Formula & Space group & expt. & Theory & Remark & Pugh's ductility index (B/G) & Longitudinal sound velocity [km s⁻¹] & Speed of sound (transverse waves) [km s⁻¹] & Mean sound velocity v_m [km s⁻¹] & Debye temperature T_D [K] & Minimum lattice thermal conductivity [W/m-K] \\
\hline
Y4Rh3Au & P4/mmm, #123 & - & DFT (r2SCAN) & metallic, and in good metals electrons carry most of the heat & 3.11 & 4.26 & 2.02 & 2.27 & 246 & 0.61 \\
Ti3CrAl2 & Cmmm, #65 & - & DFT (r2SCAN) & metallic, and in good metals electrons carry most of the heat & 2.07 & 7.10 & 3.84 & 4.29 & 515 & 1.3 \\
PtZn2Ge & P63/mmc, #194 & - & DFT (r2SCAN) & metallic, and in good metals electrons carry most of the heat & 4.62 & 4.01 & 1.64 & 1.86 & 220 & 0.64 \\
CaLaAgSn & F-43m, #216 & - & DFT (r2SCAN) & metallic, and in good metals electrons carry most of the heat & 1.97 & 3.78 & 2.08 & 2.32 & 227 & 0.48 \\
Sc6Ru5As & Immm, #71 & - & DFT (r2SCAN) & metallic, and in good metals electrons carry most of the heat & 2.27 & 5.62 & 2.96 & 3.31 & 386 & 0.99 \\
Ta2Co3Ru3 & Pmmm, #47 & - & DFT (r2SCAN) & metallic, and in good metals electrons carry most of the heat & 1.88 & 5.49 & 3.06 & 3.41 & 426 & 1.1 \\
Co5Pt & Cmmm, #65 & - & DFT (r2SCAN) & metallic, and in good metals electrons carry most of the heat & 1.99 & 5.51 & 3.02 & 3.37 & 441 & 1.2 \\
Ba2MgB2S6 & C2/m & - & DFT (r2SCAN) & - & 2.38 & 4.51 & 2.34 & 2.62 & 276 & 0.64 \\
C5H4N2O4Zn & P21/c & - & r²SCAN+rVV10 & - & 2.46 & 4.68 & 2.41 & 2.69 & 375 & 1.2 \\
CsAg2I3 & Pnma, #62 & - & r²SCAN+rVV10 & - & 2.38 & 2.06 & 1.07 & 1.20 & 106 & 0.21 \\
ordered In0.875Al0.125P & F-43m, #216 & - & r²SCAN+rVV10 & - & 2.06 & 5.16 & 2.80 & 3.13 & 319 & 0.70 \\
Ba2PdAu3 & Pmm2, #25 & - & DFT (r2SCAN) & metallic, and in good metals electrons carry most of the heat & 2.99 & 2.82 & 1.36 & 1.52 & 150 & 0.33 \\
AgPdRhO4 & Imma, #74 & - & DFT (r2SCAN) & - & 4.88 & 5.34 & 2.14 & 2.43 & 313 & 1.0 \\
C6H7NS & Pc & - & r²SCAN+rVV10 & - & 2.60 & 4.03 & 2.03 & 2.28 & 316 & 0.98 \\
La5Sn2Bi & I4/mcm & - & DFT (r2SCAN) & metallic, and in good metals electrons carry most of the heat & 1.72 & 3.33 & 1.90 & 2.11 & 194 & 0.38 \\
CeMg2Ni9 & R-3m & - & DFT (r2SCAN) & metallic, and in good metals electrons carry most of the heat & 2.14 & 5.64 & 3.02 & 3.38 & 427 & 1.2 \\
La3Mg2Ni4 & C2/m, #12 & - & DFT (r2SCAN) & metallic, and in good metals electrons carry most of the heat & 3.73 & 3.55 & 1.58 & 1.78 & 192 & 0.49 \\
Ba3Pt2Sb3 & Cmcm & - & r²SCAN+rVV10 & metallic, and in good metals electrons carry most of the heat & 2.00 & 3.29 & 1.80 & 2.01 & 190 & 0.39 \\
C14H16CoN6O4S2 & P-1, #2 & - & r²SCAN+rVV10 & - & 2.00 & 3.85 & 2.11 & 2.35 & 322 & 0.95 \\
La2Au7Al3 & P2/m, #10 & - & DFT (r2SCAN) & metallic, and in good metals electrons carry most of the heat & 2.83 & 3.74 & 1.84 & 2.06 & 225 & 0.56 \\
CaMn4O8 & C2/m & - & r²SCAN+U & - & 1.70 & 6.35 & 3.65 & 4.05 & 512 & 1.4 \\
Mg5ZrZn6 & Cmmm, #65 & - & DFT (r2SCAN) & metallic, and in good metals electrons carry most of the heat & 2.18 & 4.69 & 2.50 & 2.80 & 321 & 0.80 \\
La6Ir4Pd & I-42m & - & DFT (r2SCAN) & metallic, and in good metals electrons carry most of the heat & 6.67 & 3.14 & 1.11 & 1.26 & 127 & 0.34 \\
Sc4Se2S & Cmmm, #65 & - & DFT (r2SCAN) & metallic, and in good metals electrons carry most of the heat & 1.79 & 5.72 & 3.24 & 3.60 & 388 & 0.89 \\
Na2FeIrO6 & Cm, #8 & - & r²SCAN+U & - & 2.11 & 6.10 & 3.29 & 3.67 & 492 & 1.4 \\
BaNiSi & Pnma, #62 & - & DFT (r2SCAN) & metallic, and in good metals electrons carry most of the heat & 2.05 & 3.99 & 2.17 & 2.42 & 247 & 0.55 \\
C5H7BClNO2 & Pc, #7 & - & r²SCAN+rVV10 & - & 1.81 & 4.33 & 2.44 & 2.72 & 376 & 1.1 \\
SrCu2O3 & Cmmm, #65 & Debye temperature = 400 K (calorimetric, approximate value, low-temperature specific heat) & DFT (r2SCAN) & - & 2.07 & 5.69 & 3.08 & 3.44 & 433 & 1.2 \\
FeCr(PO4)2 & P21/m, #11 & - & r²SCAN+U & - & 1.24 & 6.51 & 4.06 & 4.47 & 598 & 1.6 \\
MgIn2TiO6 & R3 & - & DFT (r2SCAN) & - & 2.14 & 6.77 & 3.63 & 4.05 & 536 & 1.5 \\
Ta3FeRu2 & Cmmm, #65 & - & DFT (r2SCAN) & metallic, and in good metals electrons carry most of the heat & 2.86 & 5.03 & 2.46 & 2.76 & 331 & 0.90 \\
C13H14N2O4 & P21, #4 & - & r²SCAN+rVV10 & - & 3.22 & 3.75 & 1.76 & 1.98 & 287 & 0.96 \\